Calculated properties

LDA gives trigonal BaCoO2 [P3121, trigonal] a conventional cell volume of 181.8 Å³, a number of formula units Z of 3 and a volume per atom of 15.15 Å³.
r²SCAN predicts that tetragonal Sr2Pd [I4/mmm, tetragonal] has a conventional cell volume of 208.4 Å³ and a number of formula units Z of 2.
SevenNet-0 (machine-learned potential) gives Au2HgSiS3Se [Cm] (remark: doubtful: it relaxed to a cell whose proportions differ from the given one's by over 8%) a conventional cell volume of 395.4 Å³ and a number of atoms in the cell of 16.
Hartree-Fock gives hexagonal InHF2 [P63/mmc, hexagonal] a conventional cell volume (Z = 2) of 178.5 Å³ and a volume per atom of 22.31 Å³.
rev-vdW-DF2 gives orthorhombic Sr3PbTe4 [Pmmm, orthorhombic] a conventional cell volume of 291.4 Å³ and a number of formula units Z of 1.
r²SCAN gives Cu3Se2 [P-421m] a conventional cell volume of 173.5 Å³ and a number of atoms in the cell of 10.
PET-OMat-S (machine-learned potential) gives orthorhombic LaHfC [Pmmn, orthorhombic] a conventional cell volume of 129.1 Å³ and a number of atoms in the cell of 6.
r²SCAN gives tetragonal Mg2AuInS4 [I-42m, tetragonal] a conventional cell volume (16 atoms) of 373.8 Å³.